Simulation summary

La3Mg4Sn4 (space group Immm), spin-restricted
functional: r2SCAN meta-GGA
enthalpy of formation: -0.6 eV atom⁻¹

SnPtS2Te2 (space group P2/m), -1.2% uniaxial strain along [100]
functional: r2SCAN+D3(BJ)
wavenumber of the lowest-lying optical phonon at the Brillouin zone centre (negative if imaginary): 81.50 cm^-1